When a GdNiO₂(11-1) slab (P2₁/m) (slab: large) is calculated with RPBE, the DFT (RPBE) adsorption energy for O* is 0.74 eV.